Calculated properties

* triclinic C₁₀H₅IO₃ [P1̄]: r2SCAN+rVV10 bulk over shear modulus 2.54, longitudinal sound speed 3.16 km/s, transverse sound speed 1.61 km/s, mean sound speed 1.80 km/s, Debye temperature 239 K, minimum lattice thermal conductivity 0.71 W/(m K)
* RbCu2VS4 [Ama2], interstitial S, in the growth that favours it most: r2SCAN with HSE06 band edges formation energy with Fermi level at valence band top (charge +2) 1.17 eV, formation energy with Fermi level at valence band top (charge +1) 0.85 eV, formation energy with Fermi level at valence band top (charge 0) 0.90 eV, formation energy with Fermi level at valence band top (charge -1) 3.00 eV
* amorphous As₄₆Se₃₃Si₂₁: r2SCAN+rVV10 (remark: a learned potential made the glass) density 3.94 g/cm³
* monoclinic BaN [C2/m]: r2SCAN+rVV10 electron density of states mass 2.9 m_e, effective density of conduction states at 300 K 1.2e+20 per cm³, distance to the next conduction band of its spin 0.23 eV, hole mass 3.6 m_e, hole density of states mass 4.8 m_e, effective density of valence states at 300 K 2.7e+20 per cm³
* Sc2Fe5AlB2 [P4/mbm]: r²SCAN states at the Fermi level 0.48 per eV per atom
* AgFe(SO4)2 [C2/m]: r2SCAN+U electron mass (normal to the bc plane) 38 m_e
* TiPdAu4 [C2/m]: r²SCAN quadrupole coupling size (Pd) 195 MHz, highest NQR line (Pd) 58.1 MHz
* RbSc(SeO3)2 [P63mc], holes: r2SCAN + spin-orbit coupling Seebeck coefficient at 300 K (doping 1e+18 per cm³) 688 μV/K, Seebeck coefficient at 300 K (doping 1e+19 per cm³) 490 μV/K, Seebeck coefficient at 300 K (doping 1e+20 per cm³) 292 μV/K, Seebeck coefficient at 300 K (doping 1e+21 per cm³) 94 μV/K
* Ca2Hf7O16 [R-3]: HSE electronic permittivity 3.98, refractive index 2.00, birefringence 0.017, reflectance below the gap 0.110, electronic polarisability 36.3 Å³ per formula unit
* tetragonal ZrPd₆Zn [P4/mmm], point defect V_{Zn}×, 32-atom supercell, referenced to the pure elements: optPBE-vdW (remark: doubtful: it includes the strain energy of another functional's geometry) formation energy 2.27 eV
* SrAu11Ge [C2/m]: r²SCAN volume 19.4 Å³ per atom
* triclinic C₂₀H₂₆N₄O₆S₂ [P1̄]: r2SCAN+rVV10 shifted to the HSE06 gap refractive index at 589 nm (at 31° from a) 1.56, refractive index at 589 nm (along c) 1.88, refractive index at 589 nm (at 29° from b) 2.36
* rhombohedral Ba₂CuO₂I [R3̄m]: PET-OMAD-S (machine-learned potential) lowest optical phonon at the zone centre (negative if imaginary) 38.66 cm⁻¹, mean lattice thermal conductivity at 300 K 2.225 W/(m K), lattice thermal conductivity across the c axis at 300 K 2.416 W/(m K), lattice thermal conductivity along the c axis at 300 K 1.843 W/(m K), mean lattice thermal conductivity at 300 K with a single isotope of each element 2.230 W/(m K)
* orthorhombic Ru₅IrGa₆ [Immm]: r²SCAN mean Bader basin volume (Ru) 16.1 Å³, mean Bader basin volume (Ir) 18.4 Å³, mean Bader basin volume (Ga) 10.6 Å³
* orthorhombic GaAlAs₂ [Pmm2], lattice parameters set to GaAlP₂ values: r2SCAN+D4 calculated band gap 1.48 eV
* trigonal Rb₆O₂Se [P31m]: r2SCAN+rVV10 rms displacement along one axis at 0 K (Rb) 0.056 Å, rms displacement along one axis at 0 K (O) 0.076 Å, rms displacement along one axis at 0 K (Se) 0.054 Å
* monoclinic SrWN₃ [C2/m]: r²SCAN calculated least direct gap slope with log volume -1.43 eV, hydrostatic bulk modulus 95.0 GPa
* monoclinic CaPt₃Si₂ [C2/m]: r²SCAN plasma frequency 3.85 eV, rms Fermi velocity 5.94 ×10⁵ m/s, resistivity times mean free path 21.0 ×10⁻¹⁶ Ω m², lowest plasma frequency 2.60 eV, highest plasma frequency 4.72 eV, resistivity times mean free path along best axis 15.3 ×10⁻¹⁶ Ω m²
* Mg3IrPt2 [Cmmm]: r²SCAN reflectance (450 nm) 59 %, reflectance (550 nm) 66 %, reflectance (633 nm) 69 %, reflectance (650 nm) 69 %
* Pm-3m YPt3(111) on Fm-3m MgO(100), fit 2: r2SCAN+rVV10 (remark: this method failed a lab check: work of separation) work of separation 1.11 J/m²
* hexagonal SrCo₃Ga₂ [P6/mmm]: GGA-PBEsol (remark: without LO-TO splitting) highest zone-center phonon 301 cm⁻¹
* orthorhombic dicalcium aluminate [Ima2]: r²SCAN volume 11.3 Å³ per atom
* orthorhombic ScAlTa₂O₈ [Cmmm]: r²SCAN hole mass (harmonic mean over directions) 1.953 m_e
* amorphous Si85Al9Sr6 oxide: r2SCAN+rVV10 (remark: a learned potential made the glass) density 2.44 g/cm³
* trigonal VTi₂SiC₄ [P3m1], lattice parameters set to TaTi₂SiC₄ values: HSE lowest optical phonon at the zone centre (negative if imaginary) 110.9 cm⁻¹
* CaIrGa5 [P4/mmm]: r²SCAN nearest neighbours (Ir–Ga) 2.55 Å, nearest neighbours (Ga–Ga) 2.68 Å, nearest neighbours (Ca–Ga) 2.99 Å
* tetragonal Hf₃Fe₂Ru [P4/mmm]: r²SCAN resistivity times mean free path along worst axis 30.2 ×10⁻¹⁶ Ω m²
* tetragonal NdRhIn₅ [P4/mmm]: r²SCAN formation energy -0.58 eV per atom
* orthorhombic FeScO₃ [Pnma]: r2SCAN+U calculated band gap 2.60 eV
* CrCoB3 [Cmcm]: r²SCAN mean Bader charge (Cr) 1.13 e, mean Bader charge (Co) 0.26 e, mean Bader charge (B) -0.46 e
* tetragonal LaPd₅Al₂ [I4/mmm]: r²SCAN volume 16.5 Å³ per atom
* InGa2AlSe6 [C2/c]: r2SCAN+rVV10 electrons per atom (filled shells, In 5s) 1.0, band centre from the valence band top (filled shells, In 5s) -6.26 eV, electrons per atom (filled shells, In 5p) 1.6, electrons per atom (filled shells, Ga 4s) 1.0, band centre from the valence band top (filled shells, Ga 4s) -7.58 eV, electrons per atom (filled shells, Ga 4p) 1.7